First-principles data

* CoPd2Pt (#47): r2SCAN (remark: another spin order may be lower) total magnetization 3.09 μB per formula unit
* CaF12Sn3 (#1): r2SCAN total spin moment 0.00 μB per formula unit
* Ba2CaCu2Si2 (#71): r2SCAN+rVV10 magnetic moment per formula unit 0.00 μB
* B3CrS6 (#148): r2SCAN magnetic moment 0.00 μB/formula unit
* AuS (P21/c): r2SCAN+rVV10 total magnetic moment 0.00 μB/formula unit
* MoN4Si2 (#194): r2SCAN+rVV10 total magnetic moment per formula unit 0.00 μB
* InCl3 (C2/m): r2SCAN net moment 0.00 μB/formula unit
* FeKO (#139): r2SCAN total spin moment 0.00 μB/formula unit